First-principles data

KPbPuCl6 (P42nm) | r²SCAN+U | total spin moment per formula unit 5.00 μB
Ir3O8V (Cmmm, no. 65) | vdW-DF-C09 (remark: another spin order may be lower) | magnetic moment 0.61 μB per formula unit